Crystal  Space group  Functional  Remark  Result  experiment
orthorhombic MgMn₂O(PO₄)₂  Pnma, no. 62  r2SCAN+U  -  E_hull 47 meV/atom; theoretical density 3.53 g cm⁻³  -
K2Cu2PuSe4  C2/m  r2SCAN+rVV10  -  E_hull 0.0 meV/atom; cohesive energy per atom 3.93 eV/atom; theoretical density 5.77 g cm⁻³; DFT+SOC formation energy -1.196 eV/atom  -
orthorhombic RbSrPdF₆  Imma, no. 74  r2SCAN meta-GGA  -  E_hull 46 meV/atom; cohesive energy per atom 4.10 eV/atom; theoretical density 4.16 g cm⁻³  -
monoclinic LiInGaCl₅  C2/c, no. 15  r2SCAN+rVV10  -  E_hull 34 meV/atom; cohesive energy per atom 3.21 eV/atom; theoretical density 2.93 g cm⁻³  -
orthorhombic disodium ditungstate  Cmce, no. 64  r2SCAN meta-GGA  -  E_hull 0.0 meV/atom; cohesive energy per atom 5.79 eV/atom; theoretical density 5.53 g cm⁻³; DFT+SOC formation energy -2.328 eV/atom  formation enthalpy = -2485 kJ/mol, or -2.341 eV/atom
trigonal Ce₂GeCl₂  P-3m1, no. 164  r2SCAN+rVV10  -  E_hull 0.0 meV/atom; cohesive energy per atom 4.97 eV/atom; theoretical density 4.90 g cm⁻³  -
SbNSe  P21/c  r2SCAN+rVV10  -  E_hull 90 meV/atom; cohesive energy per atom 3.52 eV/atom; theoretical density 3.71 g cm⁻³; DFT+SOC formation energy -0.083 eV/atom  -
cubic Fr₂RbInF₆  Fm-3m, no. 225  r2SCAN meta-GGA  -  E_hull 0.0 meV/atom; theoretical density 5.84 g cm⁻³; DFT+SOC formation energy -2.971 eV/atom  -
hexagonal GdHoH₂I₄  P-6m2, no. 187  r2SCAN+rVV10  4f levels left out  E_hull 1 meV/atom; theoretical density 6.51 g cm⁻³; total magnetic moment without the Ho 4f contribution 0.00 μB per formula unit  -
monoclinic SrAuScSe₃  C2/m, no. 12  r2SCAN meta-GGA  -  E_hull 119 meV/atom; cohesive energy per atom 4.33 eV/atom; theoretical density 6.42 g cm⁻³; DFT+SOC formation energy -1.521 eV/atom  -
orthorhombic SnSeS  Pmn2₁, no. 31  r2SCAN+rVV10  -  E_hull 8 meV/atom; cohesive energy per atom 3.56 eV/atom; theoretical density 5.12 g cm⁻³; DFT+SOC formation energy -0.469 eV/atom  -
orthorhombic CsHgScTe₃  Cmcm, no. 63  r2SCAN+rVV10  -  E_hull 4 meV/atom; cohesive energy per atom 3.26 eV/atom; theoretical density 6.06 g cm⁻³; DFT+SOC formation energy -1.060 eV/atom  -
monoclinic MgCd₂Te₃  Cc, no. 9  r2SCAN+rVV10  -  E_hull 2 meV/atom; cohesive energy per atom 2.68 eV/atom; theoretical density 5.12 g cm⁻³; DFT+SOC formation energy -0.677 eV/atom  -
monoclinic Li₄(OH)₃I  P2₁/m, no. 11  r2SCAN meta-GGA  -  E_hull 0.0 meV/atom; cohesive energy per atom 3.72 eV/atom; theoretical density 2.32 g cm⁻³; DFT+SOC formation energy -1.619 eV/atom  -
CsBaTa6Cl18  P-31c  r2SCAN+rVV10  -  E_hull 0.0 meV/atom; cohesive energy per atom 4.79 eV/atom; theoretical density 5.05 g cm⁻³; DFT+SOC formation energy -1.836 eV/atom  -
monoclinic MgHgTe₂  C2/c, no. 15  r2SCAN+rVV10  -  E_hull 56 meV/atom; cohesive energy per atom 2.43 eV/atom; theoretical density 6.32 g cm⁻³; DFT+SOC formation energy -0.536 eV/atom  -
orthorhombic Na₂LiHgCl₅  Cmc2₁, no. 36  r2SCAN+rVV10  -  E_hull 44 meV/atom; cohesive energy per atom 2.91 eV/atom; theoretical density 3.54 g cm⁻³; DFT+SOC formation energy -1.661 eV/atom  -
orthorhombic SrNiPdO₄  Imma, no. 74  r2SCAN+U  -  E_hull 102 meV/atom; theoretical density 5.78 g cm⁻³  -
monoclinic CsNaCdCl₄  P2₁/m, no. 11  r2SCAN+rVV10  -  E_hull 93 meV/atom; cohesive energy per atom 3.06 eV/atom; theoretical density 3.21 g cm⁻³  -
triclinic Ga₂RhC₄O₄Cl₇  P-1, no. 2  r2SCAN+rVV10  -  E_hull 156 meV/atom; cohesive energy per atom 4.53 eV/atom; theoretical density 2.54 g cm⁻³  -
monoclinic Bi₃CrSe₆  P2₁/m, no. 11  r2SCAN+rVV10  -  E_hull 51 meV/atom; cohesive energy per atom 3.25 eV/atom; theoretical density 7.00 g cm⁻³; DFT+SOC formation energy -0.415 eV/atom  -
triclinic TlPuO₃(SeO₃)  P1, no. 1  r2SCAN+U  -  E_hull 240 meV/atom; theoretical density 6.18 g cm⁻³  -
Li2Ni2PtO6  C2/m  r2SCAN+U  -  E_hull 47 meV/atom; theoretical density 6.47 g cm⁻³; DFT+SOC formation energy -1.296 eV/atom  -
rhombohedral V₂Mo₂O₁₁  R-3m, no. 166  r2SCAN+rVV10  -  E_hull 117 meV/atom; cohesive energy per atom 5.72 eV/atom; theoretical density 3.80 g cm⁻³  -